Li$_2$ZrI$_6$ [R$\bar{3}$] / HSE06+D3 / conventional cell volume (hexagonal axes) 850.2 Å³ / number of formula units Z 3